DFT results

According to DFT-r2SCAN, ThCr2Si2-type SrRh2As2 has an energy above the convex hull of 8 meV/atom, a cohesive energy of the solid of 4.57 eV atom⁻¹, a DOS(EF) of 0.60 per eV per atom, a γ_bare of 7.00 mJ/(mol K²) and a mass per unit volume of 7.38 g/cc. At the PBEsol+DMFT level, Y5CoHg4 (space group P4/mmm, No. 123) (at 2 GPa) shows a γel of 28.55 mJ/(mol K²). According to DFT-r2SCAN, amorphous Ni0.76Cu0.11Si0.13 (remark: a learned potential made the glass; some cells are partly ordered) has a phonon contribution to the entropy at 300 K of 3.48 k_B per atom and a zero-point energy (ZPE) of 39.1 meV/atom. According to DFT-r2SCAN, CdBeS2 (space group I-42d, No. 122) has a vibrational entropy at 50 K of 11.6 J/(mol K), a vibrational entropy at 100 K of 32.0 J/(mol K), a vibrational entropy at 200 K of 70.8 J/(mol K), a vibrational entropy at 298 K of 101.6 J/(mol K), a vibrational entropy at 600 K of 164.8 J/(mol K) and a vibrational entropy at 1000 K of 214.4 J/(mol K). At the DFT-r2SCAN level, CuAg2Zn9 (space group P-1, No. 2) shows an energy above the convex hull of 63 meV/atom, a cohesive energy of the solid of 1.90 eV atom⁻¹, a DOS(EF) of 0.21 per eV per atom, a γ_bare of 6.0 mJ/(mol K²) and a mass per unit volume of 8.08 g/cc. At the DFT-r2SCAN level, CaNiPuS3 (space group Cmcm, No. 63) shows an energy above the convex hull of 65 meV/atom, a cohesive energy of the solid of 4.89 eV atom⁻¹, a DOS(EF) of 0.57 per eV per atom, a γ_bare of 8.10 mJ/(mol K²), a mass per unit volume of 5.96 g/cc and a formation energy E_f calculated with spin–orbit coupling (SOC) of -1.743 eV atom⁻¹. At the r2SCAN, harmonic, at constant volume level, Ti3MoGa2 (space group Cmmm) shows a harmonic vibrational heat capacity at 298 K calculated with r2SCAN of 136.8 J/(mol K). According to DFT-PBEsol, HgInPSe (space group R3m, No. 160) has a lowest Γ-point phonon frequency excluding acoustic modes (imaginary reported as negative) of 30.84 cm⁻¹, a directionally averaged linear coefficient of thermal expansion (CTE) at 300 K of 4.715 ppm/°C, a Grüneisen parameter at 300 K of 0.571, a heat capacity Cp at 300 K of 94.04 J/(mol K) and a standard entropy at 298.15 K of 162.32 J/(mol K). According to DFT-r2SCAN, InGa2AlAs4 (space group I-4, No. 82) has a lowest Γ-point phonon frequency excluding acoustic modes (imaginary reported as negative) of 77.16 cm⁻¹, a directionally averaged linear coefficient of thermal expansion (CTE) at 300 K of 5.430 ppm/°C, a Grüneisen parameter at 300 K of 0.712, a heat capacity Cp at 300 K of 184.96 J/(mol K) and a standard entropy at 298.15 K of 257.12 J/(mol K). According to PET-OMAD-S (machine-learned potential), TiPtSi (space group Pnma, No. 62) has a lowest Γ-point phonon frequency excluding acoustic modes (imaginary reported as negative) of 78.79 cm⁻¹, a directionally averaged linear coefficient of thermal expansion (CTE) at 300 K of 8.731 ppm/°C, a Grüneisen parameter at 300 K of 1.933, a heat capacity Cp at 300 K of 67.53 J/(mol K) and a standard entropy at 298.15 K of 82.29 J/(mol K). According to r2SCAN+U+rVV10, RbVCl3 (space group P63/mmc) has a vibrational entropy at 50 K of 30.0 J/(mol K), a vibrational entropy at 100 K of 74.0 J/(mol K), a vibrational entropy at 200 K of 141.5 J/(mol K), a vibrational entropy at 298 K of 187.0 J/(mol K), a vibrational entropy at 600 K of 271.0 J/(mol K) and a vibrational entropy at 1000 K of 334.0 J/(mol K). According to r2SCAN+U, CrVMoO7 (space group P-1, No. 2) has a molar heat capacity at constant volume at 50 K of 30 J/(mol K), a molar heat capacity at constant volume at 100 K of 76 J/(mol K), a molar heat capacity at constant volume at 200 K of 143 J/(mol K), a molar heat capacity at constant volume at 298 K of 178 J/(mol K), a molar heat capacity at constant volume at 600 K of 224 J/(mol K) and a molar heat capacity at constant volume at 1000 K of 239 J/(mol K). According to DFT-r2SCAN, Pr4Mn2As5 (space group P-3m1, No. 164) has an energy above the convex hull of 0.0 meV/atom, a DOS(EF) of 0.27 per eV per atom, a γ_bare of 6.9 mJ/(mol K²), a mass per unit volume of 6.24 g/cc and a net magnetisation without the 4f contribution of 0.00 μB per formula unit. According to DFT-r2SCAN, Hf4PdAl (space group I422, No. 97) has an energy above the convex hull of 67 meV/atom, a cohesive energy of the solid of 5.89 eV atom⁻¹, a DOS(EF) of 0.97 per eV per atom, a γ_bare of 13.68 mJ/(mol K²), a mass per unit volume of 11.85 g/cc and a formation energy E_f calculated with spin–orbit coupling (SOC) of -0.367 eV atom⁻¹. According to self-consistent phonons (a learned potential corrected by r2SCAN, on DFT's structure as the potential relaxed it when warm), Zr19TiSnSb12N3 (space group P312, No. 149) (temperature: 300) has a vibrational entropy at 300 K from SCPH with an r2SCAN-corrected machine-learning potential of 1217 J/(mol K) and a lattice anharmonicity σ at 300 K (SCPH with an r²SCAN-corrected force field, zero-point effects omitted) of 0.19. According to r2SCAN+rVV10, La8P4Se3 (space group C2/m, No. 12) has an energy above the convex hull of 45 meV/atom, a cohesive energy of the solid of 5.65 eV atom⁻¹, a DOS(EF) of 0.53 per eV per atom, a γ_bare of 18.8 mJ/(mol K²) and a mass per unit volume of 5.55 g/cc. According to self-consistent phonons (a learned potential corrected by r2SCAN+D4, on DFT's structure as the potential relaxed it when warm), ZrNb2 (space group P-3m1, No. 164) (temperature: 300) has a vibrational entropy at 300 K from SCPH with an r2SCAN-corrected machine-learning potential of 114.3 J/(mol K), a temperature above which the structure is dynamically stable by SCPH with a machine-learning potential corrected to r2SCAN of 0.0 K and a lattice anharmonicity σ at 300 K (SCPH with an r²SCAN-corrected force field, zero-point effects omitted) of 0.18. At the DFT-r2SCAN level, Sr3Sc(BO3)3 (space group R-3, No. 148) shows a vibrational entropy at 50 K of 18 J/(mol K), a vibrational entropy at 100 K of 75 J/(mol K), a vibrational entropy at 200 K of 195 J/(mol K), a vibrational entropy at 298 K of 293 J/(mol K), a vibrational entropy at 600 K of 509 J/(mol K) and a vibrational entropy at 1000 K of 694 J/(mol K). At the DFT-r2SCAN level, MgAu5 (space group C2/m) shows an energy above the convex hull of 21 meV/atom, a cohesive energy of the solid of 3.39 eV atom⁻¹, a DOS(EF) of 0.28 per eV per atom, a γ_bare of 3.90 mJ/(mol K²), a mass per unit volume of 16.03 g/cc and a formation energy E_f calculated with spin–orbit coupling (SOC) of -0.262 eV atom⁻¹. According to DFT-r2SCAN, NiMo6Se8 (space group P1, No. 1) has an energy above the convex hull of 36 meV/atom, a cohesive energy of the solid of 4.48 eV atom⁻¹, a DOS(EF) of 0.18 per eV per atom, a γ_bare of 6.5 mJ/(mol K²) and a mass per unit volume of 6.72 g/cc. At the PBEsol+DMFT level, CrFeIr2 (space group Pmm2) shows a γel of 10.884 mJ/(mol K²). At the DFT-r2SCAN level, Ba2Ag7In12 (space group P-6, No. 174) shows an energy above the convex hull of 56 meV/atom, a cohesive energy of the solid of 2.74 eV atom⁻¹, a DOS(EF) of 0.36 per eV per atom, a γ_bare of 18.1 mJ/(mol K²) and a mass per unit volume of 7.76 g/cc. At the PET-MAD, harmonic, at constant volume, on a structure that the potential relaxed and DFT didn't level, SrHf2O5 (space group P1, No. 1) shows a harmonic phonon heat capacity at 298 K calculated with a machine-learned potential of 160.0 J/(mol K). According to PBEsol+DMFT, Fe3Sn2Pb (space group P-6m2, No. 187) has a γel of 237.96 mJ/(mol K²).